Calculated properties

crystal	space group	case	method	result
Ca2Pt3Ge	R-3m	-	DFT (r2SCAN)	energy above the convex hull 5 meV per atom; energy of cohesion 5.18 eV atom⁻¹; density of states at the Fermi energy 0.45 per eV per atom; unrenormalised electronic heat capacity coefficient 6.36 mJ/(mol K²); calculated density 11.06 g/cc; heat of formation with spin-orbit effects included -0.975 eV atom⁻¹
ScMgAg	I4mm	-	DFT (r2SCAN)	energy above the convex hull 37 meV per atom; energy of cohesion 3.02 eV atom⁻¹; density of states at the Fermi energy 0.68 per eV per atom; unrenormalised electronic heat capacity coefficient 4.83 mJ/(mol K²); calculated density 4.76 g/cc
LaCo2AsN	Cmcm	(100) surface, 5.6 Å film	PBEsol+DMFT	coefficient of the T-linear term in the electronic heat capacity 27.080 mJ/(mol K²)
Ti2WAl9	Fmmm	-	PBEsol+DMFT	coefficient of the T-linear term in the electronic heat capacity 10.43 mJ/(mol K²)